- TeO3 (space group Pnma, No. 62), n-type carriers: HSE06 with spin–orbit coupling maximum PF/τ at 300 K 3.1 ×10¹⁰ W/(m K² s), maximum PF/τ at 600 K 8.7 ×10¹⁰ W/(m K² s), maximum PF/τ at 900 K 16 ×10¹⁰ W/(m K² s)
- Ba2La2NiTe2O12 (space group R-3, No. 148): r2SCAN+U Ni spin moment magnitude (with SOC) 1.71 μB
- Ga3AlP4 (space group P-43m, No. 215): r2SCAN (remark: signs depend on the cell's orientation) e14 coefficient -0.10 C/m²
- AuGeBi (space group C2): r2SCAN+rVV10 average Bader volume of Au 26.9 Å3, average Bader volume of Ge 20.4 Å3, average Bader volume of Bi 29.8 Å3
- Cs2Pu3O8(TeO3)2 (space group P-1, No. 2): r2SCAN+U dNN(Pu–O) 1.77 Å, dNN(Te–O) 1.86 Å, dNN(Cs–O) 3.02 Å
- β-Ga2O3/β-Al0.75In0.25GaO3 heterostructure, pseudomorphic on β-Al0.75In0.25GaO3(−201): a dielectric-dependent hybrid with spin–orbit coupling (remark: this method failed a lab check: barrier for holes) Ev(first layer) - Ev(second layer) -0.0687 eV
- La2AlSbTe6 (space group Cm, No. 8): optB86b-vdW (remark: doubtful: it includes the strain energy of another functional's geometry) E_form -0.80 eV per atom
- Y2NiTe (space group R3m, No. 160): r2SCAN+rVV10 5p orbital population per Te atom (occupied states) 4.6, mean energy of the filled tellurium 5p states measured from the Fermi level -3.53 eV
- Ag3Au3Al2 (space group Pmmm, No. 47): r2SCAN (remark: elastically unstable) density 12 g/cm^3
- C4H8N2O4 (space group C2/m), at 8 GPa: HSE06+BSE ground-state direct-exciton binding energy 2.282 eV, energy of the first bright exciton 3.994 eV
- C4H20N18O2 (space group P-1, No. 2): r2SCAN+rVV10 Bader partial charge averaged over C sites 1.44 e, Bader partial charge averaged over H sites 0.49 e, Bader partial charge averaged over O sites -1.27 e, Bader partial charge averaged over N sites -0.72 e
- Ti5Ru4Ga (space group P4/mmm): r2SCAN elastic constant C11 375 GPa, elastic constant C12 113 GPa, elastic constant C13 142 GPa, elastic constant C33 277 GPa, elastic constant C44 97.6 GPa, elastic constant C66 97.7 GPa
- ZnAg3 (space group Pm-3m, No. 221): HSE06 V/N 16.9 A^3/atom
- CaScPt2Ga (space group I-4m2, No. 119): r2SCAN absorptive part of the interband relative permittivity at 3 eV 9.9, absorptive part of the interband relative permittivity at 5 eV 7.4
- Sn2Nb2O7 (space group Fd-3m): r2SCAN E_form -2.23 eV per atom
- CsAlTe2 (space group C2/c, No. 15): r2SCAN+D3(BJ) V/N 40.4 A^3/atom